First-principles data

At the PET-OMat-S (machine-learned potential) level, Nb$_2$HfCN$_2$ (P-3m1) shows a unit cell volume (6 atoms) of 68.89 Å³.
At the r2SCAN level, Al$_4$Ga$_2$InP$_7$ (Imm2) shows a unit cell volume (28 atoms) of 590.9 Å³.
According to PBEsol, B-tantalum pentoxide (C2/c) has a unit cell volume (28 atoms) of 335.9 Å³.
At the MACE-MPA-0 (machine-learned potential) level, Sn$_2$GaAu$_2$ (Cmc2$_1$) shows a volume of the unit cell (Z = 4) of 503.5 Å³ and a volume per atom of 25.18 Å³.